| Compound | Symmetry | Method | Refractive index at 589 nm (at 23° from a) | Refractive index at 589 nm (at 27° from c) | Refractive index at 589 nm (along b) |
|---|---|---|---|---|---|
| Cu2CoB2O6 | P21/c | r²SCAN+U shifted to the HSE06 gap | 1.79 | 2.01 | 2.12 |